Formula & Space group & System & Functional & Remark & Electronic specific heat coefficient [mJ/(mol K²)] \\
\hline
(0001) Fe$_6$ZrGe$_4$ surface & R-3m, no. 166 & 19.7 Å slab & PBEsol+DMFT & not the ground state & 325.6 \\
Ti3V2N4 & C2/m & (001) surface, 6.2 Å film & PBEsol+DMFT & - & 37.755 \\
FeIr3 & Pm-3m & - & PBEsol+DMFT & - & 14.396 \\
Rh$_2$As & Fm-3m, no. 225 & - & PBEsol+DMFT & - & 2.781 \\
Ag$_4$CuNiAl$_2$Te$_8$ & C2, no. 5 & - & PBEsol+DMFT & - & 32.27 \\
CaCoIn2 & Cmcm & - & PBEsol+DMFT & - & 11.956 \\
Rh$_3$Ga & I4/mmm, no. 139 & - & PBEsol+DMFT & - & 7.204 \\
(1 1 0) Pd$_5$Ni surface & P4/mmm, no. 123 & 5.8 Å slab & PBEsol+DMFT & - & 43.674 \\